Al<sub>3</sub>AuGa<sub>4</sub>Sr<sub>2</sub> (space group P-4m2) / r2SCAN meta-GGA / interband contribution to ε<sub>2</sub> at 0.5 eV 42 / interband contribution to ε<sub>2</sub> at 0.75 eV 29 / interband contribution to ε<sub>2</sub> at 1 eV 28 / interband contribution to ε<sub>2</sub> at 1.25 eV 20 / interband contribution to ε<sub>2</sub> at 1.5 eV 24 / interband contribution to ε<sub>2</sub> at 2 eV 21
Au<sub>3</sub>Mg<sub>5</sub> (space group I4/mcm) / r2SCAN meta-GGA / interband contribution to ε<sub>2</sub> at 0.5 eV 172 / interband contribution to ε<sub>2</sub> at 0.75 eV 96 / interband contribution to ε<sub>2</sub> at 1 eV 62 / interband contribution to ε<sub>2</sub> at 1.25 eV 40 / interband contribution to ε<sub>2</sub> at 1.5 eV 23 / interband contribution to ε<sub>2</sub> at 2 eV 12
Al<sub>2</sub>CuPd<sub>4</sub>Y (space group R-3m) / r2SCAN meta-GGA / interband contribution to ε<sub>2</sub> at 0.5 eV 63 / interband contribution to ε<sub>2</sub> at 0.75 eV 45 / interband contribution to ε<sub>2</sub> at 1 eV 27 / interband contribution to ε<sub>2</sub> at 1.25 eV 22 / interband contribution to ε<sub>2</sub> at 1.5 eV 17 / interband contribution to ε<sub>2</sub> at 2 eV 9.3
AuBa<sub>2</sub>Ir<sub>3</sub>Sn<sub>4</sub> (space group P-4m2) / r2SCAN meta-GGA / interband contribution to ε<sub>2</sub> at 0.5 eV 72 / interband contribution to ε<sub>2</sub> at 0.75 eV 53 / interband contribution to ε<sub>2</sub> at 1 eV 33 / interband contribution to ε<sub>2</sub> at 1.25 eV 23 / interband contribution to ε<sub>2</sub> at 1.5 eV 19 / interband contribution to ε<sub>2</sub> at 2 eV 14